Computed values

Li4Cu2NiO5 (#12)
functional: derived from harmonic phonons (r2SCAN, with PBEsol+U's Born charges)
volumetric lattice heat capacity C_V/V at 298 K from r2SCAN harmonic phonons: 3.47 MJ/(m³·K)